Calculated properties

Crystal, Symmetry, System, Functional, Result
Li2MoTe4, I-42m, -, DFT-HSE06, calculated smallest direct gap 1.072 eV
Sr₂Ti₄O₉F₂, "C2/m, #12", -, DFT-r2SCAN, field gradient Vzz (Sr) -5.23 ×10²¹ V/m²; field gradient's asymmetry (Sr) 0.86; quadrupole coupling size (Sr) 38.6 MHz; highest NQR line (Sr) 6.03 MHz; field gradient Vzz (F) 2.59 ×10²¹ V/m²; field gradient's asymmetry (F) 0.19
Pd₂CuAu, "P4/mmm, #123", -, DFT-r2SCAN, unscreened plasma energy of free electrons 6.36 eV; plasmonic quality −ε1/ε2 at 633 nm 0.55; sunlight absorbed by an opaque piece 32 %; daylight through a 10 nm film 28 %; width of hyperbolic range 0.00 eV; mean interband ε2 from 800 to 2500 nm 29
PbSiP2, I-42d, -, HSE06+D3, calculated least direct gap 0.80 eV; density 5.83 g/cm³; energy above competing phases 162 meV/atom
tetragonal spinel Cu₂GeO₄, -, at a temperature of 600 K, DFT-r2SCAN, lattice thermal conductivity (a) 12 W/(m K); lattice thermal conductivity (b) 12 W/(m K); lattice thermal conductivity (c) 2.8 W/(m K)
orthorhombic Ga2Se3, Imm2, -, r2SCAN+rVV10, vibrational free energy (50 K) 29 meV/atom; vibrational free energy (100 K) 24 meV/atom; vibrational free energy (200 K) 3 meV/atom; vibrational free energy (298 K) -29 meV/atom; vibrational free energy (600 K) -171 meV/atom; vibrational free energy (1000 K) -418 meV/atom
RbCuRuF₆, "C2/c, #15", -, DFT-r2SCAN, magnetic moment 0.00 μB/atom
AgCu₂NbSe₄, "P4̄2m, #111", "H interstitial (Hᵢ), in the growth environment that most promotes this defect", r2SCAN+rVV10 with HSE06 band edges, formation energy with Fermi level in mid gap 2.08 eV
Mn₅Pt₆Cu, "Immm, #71", -, DFT-r2SCAN, calculated band gap 0.00 eV
VMoPtNi, "Pmmm, #47", -, SCAN, density of states within about 0.2 eV of the Fermi level 0.810 states/eV per atom; mean Fermi velocity 3.319 10⁵ m/s
TaV₃Mn₄, "Pmmm, #47", -, DFT-r2SCAN, magnetisation 0.16 T; spin polarisation at Fermi level 26 %
Ti5Mn4Ru, P4/mmm, -, DFT-r2SCAN, calculated band gap 0.00 eV
HfWN₂, "P6̄, #174", -, DFT-r2SCAN, lattice constant a 5.231 Å; lattice constant c 5.826 Å; density 14.08 g/cm³; mean distance to the nearest neighbour 2.091 Å; mean distance from Hf to its 3 nearest neighbours 2.166 Å
Cd₂Si₂As₃P, "C2, #5", -, DFT-HSE06, "complexity factor of the holes in HSE06 1.1; hole mass in HSE06, in the lightest direction 0.18 mₑ; hole mass in HSE06, in the heaviest direction 0.61 mₑ; least vertical distance from the holes' band to the next, near its edge, in HSE06 0.20 eV; assured complexity factor of the holes in HSE06 1.1; assured density-of-states mass of the holes in HSE06 0.33 mₑ"
Zr₃RuPd₂Al₃, "P6̄2m, #189", -, DFT-PBEsol, formation energy -0.70 eV/atom
CdGa₄As₂Se₄(130), "C222, #21", -, r2SCAN+rVV10, surface energy 0.67 J/m2